NaAgMoO4 in #62 by r2SCAN → hole mass (along b) 1.5 m_e, hole mass (along a) 5.5 m_e, hole mass (along c) 7.6 m_e